DFT (PBEsol) predicts that Pb2AlTaO6 (Pmm2) has a wavenumber of the lowest-lying optical phonon at the Brillouin zone centre (negative if imaginary) of 19.83 cm^-1, an average ε∞ of 6.736 and a zero-frequency electronic refractive index (directional average) of 2.595.
r2SCAN meta-GGA gives Na2AcLuSe4 (P2/m) a wavenumber of the lowest-lying optical phonon at the Brillouin zone centre (negative if imaginary) of 49.33 cm^-1.
r2SCAN meta-GGA gives Mg4Bi2O (I4/mmm) a wavenumber of the lowest-lying optical phonon at the Brillouin zone centre (negative if imaginary) of 65.26 cm^-1.
PET-OMat-S (machine-learned potential) gives Cr8Ir (I4/mmm) a wavenumber of the lowest-lying optical phonon at the Brillouin zone centre (negative if imaginary) of 105.0 cm^-1.
DFT (PBEsol) predicts that HfZrP2S2 (Imm2) (on the lattice of HfZrAs2S2) has a wavenumber of the lowest-lying optical phonon at the Brillouin zone centre (negative if imaginary) of 100.2 cm^-1.
rVV10 predicts that HfRuI6 (P-31m) (+1.5% biaxial strain in the (0001) plane, other dimensions held) has a wavenumber of the lowest-lying optical phonon at the Brillouin zone centre (negative if imaginary) of -50.31 cm^-1.
BEEF-vdW predicts that NiCr (Pmma) has a wavenumber of the lowest-lying optical phonon at the Brillouin zone centre (negative if imaginary) of 114.5 cm^-1.
optPBE-vdW predicts that AuSCl (P-1) has a wavenumber of the lowest-lying optical phonon at the Brillouin zone centre (negative if imaginary) of 52.89 cm^-1.
r2SCAN meta-GGA predicts that HfGeO4 (I41/a) has a wavenumber of the lowest-lying optical phonon at the Brillouin zone centre (negative if imaginary) of 143.5 cm^-1, an orientation-averaged phonon thermal conductivity at room temperature of 12.67 W/(m·K), an in-plane (⊥ c) lattice thermal conductivity at room temperature of 13.99 W/(m·K), a κph ∥ c at room temperature of 10.04 W/(m·K) and an orientation-averaged phonon thermal conductivity at room temperature for isotopically pure material of 12.80 W/(m·K).
DFT-LDA predicts that LiZrSe2 (P-3m1) (+1.5% uniaxial strain along [0001]) has a wavenumber of the lowest-lying optical phonon at the Brillouin zone centre (negative if imaginary) of 147.6 cm^-1.
DFT (PBEsol) gives Y2InCu3O6 (C2/m) a wavenumber of the lowest-lying optical phonon at the Brillouin zone centre (negative if imaginary) of 24.46 cm^-1, an average ε∞ of 5.240 and a zero-frequency electronic refractive index (directional average) of 2.289.
DFT (PBEsol) gives PtPdPb (C2/m) a wavenumber of the lowest-lying optical phonon at the Brillouin zone centre (negative if imaginary) of 54.29 cm^-1.